PET-MAD-S 1.6 (machine-learned potential) predicts that Li2TlAsI6 in R-3 has a cell volume (hexagonal axes) of 1166 Å³, a number of atoms in the cell of 30 and a volume per atom of 38.85 Å³.
r2SCAN gives FeCo in Pm-3m a cell volume of 22.84 Å³, a number of formula units Z of 1 and a volume per atom of 11.42 Å³.
LDA gives BaAs2 in P6/mmm a cell volume (3 atoms) of 81.09 Å³.
PET-OMat-S+D3(BJ) (machine-learned potential) predicts that PtZrHfSe3STe2 in Cm, #8 has a cell volume (18 atoms) of 430.6 Å³.
HSE06 predicts that ZnMgSe2 in Pmc2_1, #26 has a cell volume of 197.6 Å³, a number of formula units Z of 2 and a volume per atom of 24.71 Å³.
r2SCAN gives Nb2CaO6 in P2_1/c, #14 a cell volume of 447.5 Å³ and a number of atoms in the cell of 36.
PBE gives Ga3SbSeTe5 in Cm, #8 a cell volume of 625.9 Å³ and a number of formula units Z of 2.
r²SCAN+SOC predicts that HfSc2N3 in P-3m1, #164 has a cell volume (6 atoms) of 68.56 Å³.
r2SCAN predicts that CsThI2Cl3 in Imma has a cell volume of 1315 Å³ and a number of formula units Z of 4.
PBE gives TaVN2 in P3m1 a cell volume (Z = 1) of 47.81 Å³.
PBEsol predicts that Bi2SbS2 in C2/m, #12 has a cell volume (20 atoms) of 534.5 Å³.
r²SCAN+rVV10 gives Mo5V in Cmmm, #65 a cell volume of 181.4 Å³, a number of formula units Z of 2 and a volume per atom of 15.11 Å³.